We ran r2SCAN on C1 Sn1 Ti1 Zr1 in P-3m1 and found that its states at the Fermi level is 0.41 per eV per atom.